DFT results

HSE06 gives Ni2BrCl3 (P-1) (P-1 order with 50% unlike pairs) a theoretical E_gap of 2.4 eV.
HSE06 with spin–orbit coupling gives GeSb2Se4 (R-3m) an intrinsic conductivity normalised by the relaxation time τ at room temperature of 0.0018 ×10¹⁸ per Ω m s, an intrinsic conductivity normalised by the relaxation time τ at 600 K of 0.097 ×10¹⁸ per Ω m s and an intrinsic conductivity normalised by the relaxation time τ at 900 K of 0.55 ×10¹⁸ per Ω m s.
r2SCAN gives ScRuZn (Imma) a Re(ε) at 633 nm of -5.2 and an Im(ε) at 633 nm of 22.
r2SCAN predicts that C2SeTeZr4(0001) (P-6m2) (top layer a half-occupied layer of Te, then Zr) has a work function Φ of 4.8 eV.
r2SCAN predicts that Ba3KO6Ru (R-3c) has a magnetic moment of 0.0 μB per atom.
r2SCAN+rVV10 gives C9H9N3O4 (P-1) a distance to the convex hull of 303 meV/atom, an energy of cohesion of 4.92 eV per atom and a calculated density of 1.56 g/cm³.
r2SCAN+rVV10 shifted to the HSE06 gap gives BeIn2Se4 (I-42m) a theoretical E_onset − Eg of 0.04 eV, a direct absorption onset at α = 10 μm⁻¹ of 3.02 eV, an α at 589 nm (direct transitions only) of 1.6 per μm and a theoretical maximum power conversion efficiency of a 0.5 μm thick solar cell from direct absorption of 20.7 %.
r2SCAN gives Ba3MgTa2O9 (barium magnesium tantalate) (P-3m1) a formation energy of -3.3 eV per atom.
HSE06 predicts that AgCuO8Se2 (P-1) has a theoretical E_gap of 1.9 eV.
r2SCAN+rVV10 with HSE06 band edges predicts that Ni replacing In in HgIn4P4S (R3m) (Wyck. 3a, frac. coords. 0 0 0.4) has a (+/0) charge transition level above the VBM of 0.19 eV, a (+/0) charge transition level below the CBM of 0.98 eV, a (0/-) charge transition level above the VBM of 0.57 eV and a (0/-) charge transition level below the CBM of 0.60 eV.
rev-vdW-DF2+SOC gives IrNi3 (P4/mmm) a magnetic moment of 0.3 μB per atom.
r2SCAN gives Ge2Se8SiSn (P-4) (+0.5% biaxial strain parallel to (100)) a cell volume per atom of 29 Å^3/atom.
r2SCAN with HSE06 band edges gives Li on Ca's site in CaWO4 (I41/a) (remark: further charges may be stable) a ZPL (e⁻ capture at q = 0) of 4.77 eV, a reorganisation energy λ for electron capture by a centre of charge 0 of 0.97 eV, an average phonon energy for electron capture in charge state 0 of 65 meV, a Huang–Rhys factor (lower bound) for electron capture in the 0 charge state of 14.9, a classical barrier height Eb for radiationless electron capture at defect charge 0 of 3.70 eV and a vertical emission energy for radiative electron capture by the 0 state of 3.80 eV.
r2SCAN with spin–orbit coupling predicts that mobile electrons in As3CuSn2 (Cc) (remark: The undoped crystal's own electrons and holes change the coefficient by 10 μV/K or more up to 10¹⁹ per cm³ at 300 K, up to 10²⁰ at 600 K and up to 10²⁰ at 900 K, and the second set's often at heavier doping and lower temperature too. Those values hang on the overlap, and on giving electrons and holes the same relaxation time. r2SCAN can close a real gap) has a thermopower at room temperature for a doping level of 1e+18 cm⁻³ of -58 μV/K, a thermopower at room temperature for a doping level of 1e+19 cm⁻³ of -116 μV/K, a thermopower at room temperature for a doping level of 1e+20 cm⁻³ of -95 μV/K and a thermopower at room temperature for a doping level of 1e+21 cm⁻³ of -24 μV/K.
r2SCAN+rVV10 predicts that Fe3Se (Cmcm) has a D(E) averaged from about 0.2 eV below to about 0.2 eV above EF of 0.509 states/eV per atom, a spin polarisation of the electronic states near the Fermi level of -33.86 % and a maximum local spin moment of 2.997 Bohr magnetons.
r2SCAN+rVV10 predicts that Cl6Cr2In (P-31m) (remark: doubtful: it includes the strain energy of another functional's geometry) has a formation energy of -1.4 eV per atom.